First-principles data

SrCaPt₂Ga [Imm2], -1% isotropic strain within the (010) plane | r2SCAN | first-shell Ca bond distance (max.) 3.701 Å | ε⊥ (normal to the (010) plane) 0.676 %